Bi2MnS6Sn (P21/c) by r²SCAN+rVV10 => density 5.88 g/cm3, decomposition energy ΔEd (compound minus competing phases) 20 meV per atom, cohesive energy (E_coh) 3.63 eV per atom